DFT-r2SCAN run on AuAgCs4PAs (Cm) finished: conventional cell volume (16 atoms) = 574.2 Å³